Computed values

Formula & Space group & Functional & Calculated band gap [eV] \\
\hline
SrAl$_2$Ge$_2$ & I4/mmm, #139 & HSE06 & 0.00 \\